CrRu2Ir6 (space group C2/m), +1.6% (001) biaxial strain by PBEsol+DMFT => electronic heat capacity coefficient γ 22.050 mJ/(mol K²)
Co2Mn3O8 (space group Pmn21) by r²SCAN+U => vibrational entropy (50 K) 6 J/(mol K), vibrational entropy (100 K) 35 J/(mol K), vibrational entropy (200 K) 116 J/(mol K), vibrational entropy (298 K) 198 J/(mol K), vibrational entropy (600 K) 385 J/(mol K), vibrational entropy (1000 K) 541 J/(mol K)
B5AsP4 (space group I-4) by r²SCAN+rVV10, harmonic => ratio of the lowest phonon gap's upper edge to its lower (1 if there is no gap) by r2SCAN 1.29, zero-point energy by r2SCAN 98.6 meV per atom, vibrational entropy at 298 K by r2SCAN 107 J/(mol K)
Ba2Ag3Ga4Sn (space group P-4m2) by r2SCAN => energy above hull 70 meV/atom, cohesive energy 3.09 eV/atom, states at Fermi level 0.47 per eV per atom, unenhanced Sommerfeld coefficient 11.1 mJ/(mol K²), density 6.90 g/cm³, formation energy with spin-orbit coupling -0.361 eV/atom
Ba5Ag6 (space group Cmmm) by r2SCAN => energy above hull 10 meV/atom, cohesive energy 2.75 eV/atom, states at Fermi level 0.61 per eV per atom, unenhanced Sommerfeld coefficient 15.8 mJ/(mol K²), density 5.78 g/cm³
Rb2(NH3)2C2 (space group C2/m) by r2SCAN => isochoric heat capacity (50 K) 58 J/(mol K), isochoric heat capacity (100 K) 103 J/(mol K), isochoric heat capacity (200 K) 142 J/(mol K), isochoric heat capacity (298 K) 163 J/(mol K), isochoric heat capacity (600 K) 203 J/(mol K), isochoric heat capacity (1000 K) 236 J/(mol K)
CuMo2SbO8 (space group C2/c) by r2SCAN => isochoric heat capacity (50 K) 41 J/(mol K), isochoric heat capacity (100 K) 104 J/(mol K), isochoric heat capacity (200 K) 187 J/(mol K), isochoric heat capacity (298 K) 229 J/(mol K), isochoric heat capacity (600 K) 276 J/(mol K), isochoric heat capacity (1000 K) 290 J/(mol K)
Hf2NiAsP (space group P63/mmc) by PBEsol+DMFT => electronic heat capacity coefficient γ 1.840 mJ/(mol K²)
YRuAl (space group Pbcm) by r2SCAN => energy above hull 19 meV/atom, cohesive energy 5.25 eV/atom, states at Fermi level 0.64 per eV per atom, unenhanced Sommerfeld coefficient 4.56 mJ/(mol K²), density 6.17 g/cm³
VWSe3Te (space group P3m1) by PBEsol+DMFT => electronic heat capacity coefficient γ 20.892 mJ/(mol K²)
SrEuAsBr (space group R3m) by r²SCAN+rVV10 => energy above hull 7 meV/atom, cohesive energy 4.05 eV/atom, states at Fermi level 0.16 per eV per atom, unenhanced Sommerfeld coefficient 1.48 mJ/(mol K²), density 5.26 g/cm³
MnFeNi2B4 (space group Pmm2) by r²SCAN, harmonic => ratio of the lowest phonon gap's upper edge to its lower (1 if there is no gap) by r2SCAN 1.24, zero-point energy by r2SCAN 75.3 meV per atom, vibrational entropy at 298 K by r2SCAN 124.0 J/(mol K), harmonic heat capacity per volume at 298 K by r2SCAN 3.72 MJ/(m³·K)
Sc2IrPd3Ge4 (space group P-4m2) by r2SCAN => energy above hull 130 meV/atom, cohesive energy 4.94 eV/atom, states at Fermi level 0.49 per eV per atom, unenhanced Sommerfeld coefficient 11.6 mJ/(mol K²), density 8.63 g/cm³, formation energy with spin-orbit coupling -0.640 eV/atom
Mg4ZnSe5 (space group R3m) by r²SCAN, quasi-harmonic to first order, at constant pressure, with the electrons' part, if any => heat capacity at constant pressure at 300 K by r2SCAN 232 J/(mol K)
La4SeBr5 (space group C2/m) by r²SCAN+rVV10 => energy above hull 27 meV/atom, cohesive energy 4.70 eV/atom, states at Fermi level 0.26 per eV per atom, unenhanced Sommerfeld coefficient 6.0 mJ/(mol K²), density 5.30 g/cm³
Ti6O (space group P-31c), +1% (0001) biaxial strain by PBEsol+DMFT => electronic heat capacity coefficient γ 13.027 mJ/(mol K²)